NiPdIn4 (P4/mmm) | LDA | unit-cell volume (Z = 1) 118.1 Å³
W4S7Se (P3m1) | MACE-MPA-0+D3(BJ) (machine-learned potential) | conventional cell volume 218.4 Å³ | number of formula units Z 1 | volume per atom 18.20 Å³